First-principles data

With r²SCAN+SOC, we obtain for mobile electrons in BaS₃ (P2₁2₁2) a peak thermoelectric power factor per relaxation time at 900 K for a thermopower magnitude of 100 μV/K or more of 27 ×10¹⁰ W/(m K² s). With r²SCAN+rVV10, we obtain for a (101)-oriented surface of AgNTe₂ (Cmmm) (2 Te termination above 2 Ag) a WF of 4.82 eV. Calculations on HfZrGe2O8 (I-4m2) with r2SCAN (remark: signs depend on the cell's orientation) yield a linear EO (Pockels) coefficient r51 of 0.21 pm/V and a linear EO (Pockels) coefficient r13 of -0.20 pm/V. Calculations on Zr₃GeO₈ (I4̄2m) with r²SCAN+rVV10 yield a maximum acousto-optic figure of merit M2 for longitudinal waves of 0.82 10⁻¹⁵ s³/kg, a largest Brillouin scattering figure of merit n⁷p²/ρv of 24.0 10⁻⁹ m² s/kg, a mean refractive index change per unit pressure of -0.48 10⁻³ per GPa and a largest stress-optical coefficient of 4.07 per TPa.